Simulation summary

With r2SCAN, we obtain for ScHf3N4 (Pm-3m) a calculated band gap including spin-orbit coupling of 0.00 eV.